Computed values

crystal	symmetry	functional	result
monoclinic Mg3Zn3S4Se2	Cm, no. 8	SevenNet-l3i5 (machine-learned potential)	volume of the conventional unit cell 475.8 Å³; number of formula units Z 2
rhombohedral MoCo3Si4	R3, no. 146	DFT-r2SCAN	unit-cell volume (hexagonal axes) 282.2 Å³; number of formula units Z 3; volume per atom 11.76 Å³
NbPd2Zn	I4/mmm	DFT-HSE06	volume of the unit cell (Z = 2) 120.7 Å³; volume per atom 15.09 Å³
FePt2Au	R-3m	EAM (force field)	volume of the unit cell (hexagonal axes) 172.4 Å³; number of atoms in the cell 12
orthorhombic Ga4BSb5	Imm2, no. 44	PET-OMAD-S (machine-learned potential)	volume of the conventional unit cell (Z = 2) 519.8 Å³
monoclinic Ba8SrCa2	C2/m, no. 12	DFT-r2SCAN	volume of the unit cell 1362 Å³; number of atoms in the cell 22
tetragonal ScRh5Sb	P4/mmm, no. 123	PET-MAD-S 1.6 (machine-learned potential)	volume of the unit cell 114.5 Å³; number of atoms in the cell 7; volume per atom 16.35 Å³
tetragonal Pt2Cu3Al5	P4/mmm, no. 123	DFT-PBE	conventional cell volume (Z = 1) 140.2 Å³; volume per atom 14.02 Å³
(HF)3(NF3)	R3	r2SCAN+D4	unit cell volume (hexagonal axes, 30 atoms) 398.4 Å³
rhombohedral In4Se3S	R3m, no. 160	r2SCAN+D3(BJ)-ATM	unit cell volume (hexagonal axes) 694.1 Å³; number of formula units Z 3; volume per atom 28.92 Å³
niter (KNO3)	-	DFT-PBEsol	unit cell volume (20 atoms) 315.0 Å³
Mg2TiSnO6	R3	DFT-PBEsol	volume of the unit cell (hexagonal axes) 323.5 Å³; number of atoms in the cell 30